Simulation summary

r²SCAN+rVV10 predicts that the cubic ZnS(110)/AlP(110) interface has an ideal work of adhesion of 1.86 J/m2, a minimum atom–atom separation across the interface of 2.32 angstrom and an interfacial dipole of -0.15 eV. r²SCAN+U predicts that MoFeSr4O8 (No. 12) (remark: without LO-TO splitting) has a maximum zone-center phonon frequency (no LO-TO splitting) of 840 cm⁻¹.